MgIr₃B₂ in P6/mmm, Ir-193 Mossbauer data by DFT-r2SCAN -> chemical isomer shift of Ir relative to iridium metal -0.38 mm/s
Ba₈IrAgAu₂ in P2/m, Ir-193 Mossbauer data by DFT-r2SCAN -> chemical isomer shift of Ir relative to iridium metal 3.11 mm/s